First-principles data

| Crystal | Symmetry | Theory | Result |
|---|---|---|---|
| P4O6S | P21/c | r2SCAN+rVV10 shifted to the HSE06 gap | long-wavelength index of refraction 1.83; high-frequency dielectric constant 3.34; 589 nm refractive index 1.87; long-wavelength birefringence 0.137; Δn(589 nm) 0.154; V-number 28 |
| Ba2PdZrO6 | Fm-3m | r2SCAN shifted to the HSE06 gap | long-wavelength index of refraction 2.35; high-frequency dielectric constant 5.52; 589 nm refractive index 2.48; V-number 12; absorption threshold for vertical transitions at α = 1 μm⁻¹ 2.95 eV; calculated absorption onset relative to the band gap 0.14 eV |
| BaGaAsO | P63mc | r2SCAN shifted to the HSE06 gap | long-wavelength index of refraction 2.70; high-frequency dielectric constant 7.31; 589 nm refractive index 2.94; long-wavelength birefringence 0.623; Δn(589 nm) 0.816; absorption threshold for vertical transitions at α = 1 μm⁻¹ 1.74 eV |
| BaH2I | Fmmm | r2SCAN+rVV10 shifted to the HSE06 gap | long-wavelength index of refraction 1.92; high-frequency dielectric constant 3.68; 589 nm refractive index 1.98; long-wavelength birefringence 0.064; Δn(589 nm) 0.065; V-number 22 |
| K3AgNp2S6 | C2/m | r2SCAN+rVV10 shifted to the HSE06 gap | long-wavelength index of refraction 2.30; high-frequency dielectric constant 5.30; 589 nm refractive index 2.71; long-wavelength birefringence 0.259; Δn(589 nm) 0.867; absorption threshold for vertical transitions at α = 1 μm⁻¹ 2.15 eV |
| LiBaNpN3 | Cmcm | r2SCAN shifted to the HSE06 gap | long-wavelength index of refraction 2.72; high-frequency dielectric constant 7.39; 589 nm refractive index 2.96; long-wavelength birefringence 0.451; Δn(589 nm) 0.589; absorption threshold for vertical transitions at α = 1 μm⁻¹ 2.72 eV |
| Ca3NCl3 | P21/m | r2SCAN shifted to the HSE06 gap | long-wavelength index of refraction 1.87; high-frequency dielectric constant 3.49; 589 nm refractive index 1.92; long-wavelength birefringence 0.011; Δn(589 nm) 0.015; V-number 22 |
| zinc-blende BePo | F-43m | r2SCAN shifted to the HSE06 gap | long-wavelength index of refraction 2.86; high-frequency dielectric constant 8.19; 589 nm refractive index 3.14; absorption threshold for vertical transitions at α = 1 μm⁻¹ 2.50 eV; calculated absorption onset relative to the band gap 0.26 eV; absorption threshold for vertical transitions at α = 10 μm⁻¹ 3.28 eV |
| CuSbOS | Pbcm | r2SCAN shifted to the HSE06 gap | long-wavelength index of refraction 2.83; high-frequency dielectric constant 8.00; 589 nm refractive index 3.22; long-wavelength birefringence 0.221; Δn(589 nm) 0.426; absorption threshold for vertical transitions at α = 1 μm⁻¹ 1.75 eV |
| CsNpBS4 | P21/m | r2SCAN shifted to the HSE06 gap | long-wavelength index of refraction 2.47; high-frequency dielectric constant 6.12; 589 nm refractive index 2.57; long-wavelength birefringence 0.297; Δn(589 nm) 0.508; absorption threshold for vertical transitions at α = 1 μm⁻¹ 1.63 eV |
| RbLi2P | Pmmn | r2SCAN shifted to the HSE06 gap | long-wavelength index of refraction 2.29; high-frequency dielectric constant 5.26; 589 nm refractive index 2.63; long-wavelength birefringence 0.109; Δn(589 nm) 0.285; absorption threshold for vertical transitions at α = 1 μm⁻¹ 2.02 eV |